First-principles data

Calculations on the O(i) defect in MgTeO4 (P2/c) (assuming phase equilibrium with the bulk decomposition products) with r²SCAN with HSE06 band edges (remark: further charges may be stable) yield a formation energy (charge +1, Fermi level at VBM) of 2.34 eV, a formation energy (charge 0, Fermi level at VBM) of 3.57 eV, a formation energy (charge -1, Fermi level at VBM) of 7.60 eV and a formation energy (charge -2, Fermi level at VBM) of 11.38 eV.
Calculations on the Tm(In) defect in CuPt-ordered InAs0.5P0.5 (R3m) (3a position (0, 0, 0.5), optimal growth conditions for forming this defect) with r²SCAN+rVV10 with HSE06 band edges yield a formation energy (charge 0, Fermi level at VBM) of 1.65 eV.
With r²SCAN with HSE06 band edges, we obtain for Bi on Ca's site in CaBi6V4O20 (P-1) (in the growth that favours it most) (remark: further charges may be stable) a formation energy (charge +1, Fermi level at VBM) of -2.81 eV and a formation energy (charge 0, Fermi level at VBM) of 0.21 eV.
Calculations on Zn on In's site in In2S3 (I41/amd) (site 8e at 0 0.25 0.2, in the growth that favours it most) with r²SCAN with HSE06 band edges yield a formation energy (charge +2, Fermi level at VBM) of 0.49 eV, a formation energy (charge 0, Fermi level at VBM) of 1.07 eV and a formation energy (charge -1, Fermi level at VBM) of 1.62 eV.
With r²SCAN with HSE06 band edges, we obtain for the N(Se) defect in BeZn3Se4 (I-42m) (optimal growth conditions for forming the defect) a formation energy (charge +1, Fermi level at VBM) of 3.57 eV, a formation energy (charge 0, Fermi level at VBM) of 3.58 eV and a formation energy (charge -1, Fermi level at VBM) of 3.67 eV.
Calculations on the S(i) defect in ordered Hg0.5Zn0.5S (Pmn2_1) (optimal growth conditions for forming the defect) with r²SCAN with HSE06 band edges yield a formation energy (charge +2, Fermi level at VBM) of 0.82 eV, a formation energy (charge +1, Fermi level at VBM) of 1.19 eV, a formation energy (charge 0, Fermi level at VBM) of 1.66 eV, a formation energy (charge -1, Fermi level at VBM) of 3.84 eV and a formation energy (charge -2, Fermi level at VBM) of 5.52 eV.
With r²SCAN with HSE06 band edges, we obtain for Li on Be's site in Cd3BeS4 (P-43m) (in the growth that favours it most) (remark: further charges may be stable) a formation energy (charge +1, Fermi level at VBM) of 0.83 eV and a formation energy (charge -1, Fermi level at VBM) of 1.40 eV.
With r²SCAN+rVV10 with HSE06 band edges, we obtain for the H(i) defect in GaIn2BiS6 (P2_1/m) (optimal growth conditions for forming the defect) a formation energy (charge +1, Fermi level at VBM) of -0.40 eV and a formation energy (charge -1, Fermi level at VBM) of 3.35 eV.
Calculations on the V(Au) defect in KAuI4O12 (C2) (assuming phase equilibrium with the bulk decomposition products) with r²SCAN with HSE06 band edges (remark: further charges may be stable) yield a formation energy (charge +3, Fermi level at VBM) of -1.05 eV, a formation energy (charge +2, Fermi level at VBM) of -0.13 eV, a formation energy (charge +1, Fermi level at VBM) of 0.72 eV, a formation energy (charge 0, Fermi level at VBM) of 2.87 eV and a formation energy (charge -1, Fermi level at VBM) of 4.69 eV.
With r²SCAN+rVV10 with HSE06 band edges, we obtain for Sb vacancy in Ba3Sb2S7 (C2/c) (site 8f at 0.23 0.03 0.99, in the growth that favours it most) (remark: further charges may be stable) a formation energy (charge +2, Fermi level at VBM) of -0.09 eV, a formation energy (charge +1, Fermi level at VBM) of 0.02 eV and a formation energy (charge -1, Fermi level at VBM) of 2.77 eV.
Calculations on the N(C) defect in boron carbide (B4C) (Cm) (2a position (0.57, 0, 0.92), optimal growth conditions for forming this defect) with r²SCAN with HSE06 band edges yield a formation energy (charge +1, Fermi level at VBM) of -0.24 eV, a formation energy (charge 0, Fermi level at VBM) of 2.85 eV and a formation energy (charge -1, Fermi level at VBM) of 5.19 eV.
Calculations on Mg on In's site in AgInGeTe4 (I-4) (in the growth that favours it most) with r²SCAN+rVV10 with HSE06 band edges yield a formation energy (charge 0, Fermi level at VBM) of 0.84 eV and a formation energy (charge -1, Fermi level at VBM) of 0.87 eV.
With r²SCAN with HSE06 band edges, we obtain for the Ga(Zn) defect in stannite-type GaZn2CuS4 (optimal growth conditions for forming the defect) (remark: further charges may be stable) a formation energy (charge +1, Fermi level at VBM) of -1.02 eV and a formation energy (charge -1, Fermi level at VBM) of 3.96 eV.
Calculations on Ca vacancy in Ca6GaN5 (P63/mcm) (in the growth that favours it most) with r²SCAN with HSE06 band edges (remark: further charges may be stable) yield a formation energy (charge +4, Fermi level at VBM) of 0.57 eV, a formation energy (charge +3, Fermi level at VBM) of 0.68 eV, a formation energy (charge +2, Fermi level at VBM) of 1.28 eV, a formation energy (charge +1, Fermi level at VBM) of 2.77 eV and a formation energy (charge -1, Fermi level at VBM) of 4.86 eV.
Calculations on the V(Zn) defect in ordered Mg0.2Zn0.8O (P3m1) (1a position (0, 0, 0.4), optimal growth conditions for forming this defect) with r²SCAN with HSE06 band edges yield a formation energy (charge -2, Fermi level at VBM) of 6.38 eV.
With r²SCAN+rVV10 with HSE06 band edges, we obtain for Te on Sb's site in BaAgSb (P63/mmc) (in the growth that favours it most) a formation energy (charge +1, Fermi level at VBM) of 1.06 eV and a formation energy (charge 0, Fermi level at VBM) of 1.55 eV.